DFT results

Compound; Symmetry; Functional; Unit cell volume [Å³]; Number of atoms in the cell
ordered In0.25Ga0.75As; Pmm2; PET-OMAD-S (machine-learned potential); 192.2; 8